## TiZr₁₅Zn₁₆N₃₂ in P1, No. 1
r2SCAN results
calculated band gap E_g: 2.3 eV

## MnCa₂Br₆ in C2/m, No. 12
r²SCAN+U+rVV10 results
calculated band gap E_g: 4.0 eV

## Cu₃SrS₄ in Cmmm, No. 65
HSE06 results
calculated band gap E_g: 0.0 eV

## GaZn₂PN₄ in I-4, No. 82
G0W0 with spin-orbit coupling results
calculated band gap E_g: 4.1 eV

## AuBaAs in P-6m2, No. 187
HSE06 results
calculated band gap E_g: 0.0 eV

## CdNa₂GeS₄ in I-4, No. 82
HSE06 results
calculated band gap E_g: 3.4 eV

## 2-MnP₄ in P-1, No. 2, (010) biaxial strain, ε_∥ = +2%, ε_⊥ = 0
DD-RSH-CAM results
calculated band gap E_g: 1.7 eV
measured: unstrained MnP4 (monoclinic 8-layer (8L), C2/c): band gap 0.28 eV (single crystal, thermal gap, twice the resistivity activation energy, resistivity vs temperature)

## LiCl in P63mc
HSE06 results
calculated band gap E_g: 7.3 eV
measured: LiCl (NaCl structure, Fm-3m): band gap 9.4 eV

## C10H10Cl2HgN6O2 in P-1, at 1.5 GPa
rVV10 results
calculated band gap E_g: 2.0 eV

## CoAuNa₂O₄ in Pm, No. 6, under 8 GPa
DD-r²SCANH results
calculated band gap E_g: 3.6 eV

## PbInBa₂P in P2₁/m, No. 11
HSE06 results
calculated band gap E_g: 0.2 eV

## Bi₂In₆Au in P2/m, No. 10
r²SCAN+rVV10 results
calculated band gap E_g: 0.0 eV

## RbScO2 in P63/mmc, -1% uniaxial strain along [1-100]
CAM-B3LYP results
calculated band gap E_g: 8.2 eV

## HP-clinoenstatite MgSiO₃, -1% isotropic strain within the (100) plane
r2SCAN results
calculated band gap E_g: 5.7 eV
measured: unstrained MgSiO3 (enstatite, Pbca): band gap 8.8 eV (300 K, normal-incidence specular reflectance)

## BiYNa₂O₄ in P2/m, No. 10
GW (G₀W₀@LDA) results
calculated band gap E_g: 3.5 eV

## Sn4SSe2Te in Cmmm
MS1 results
calculated band gap E_g: 0.0 eV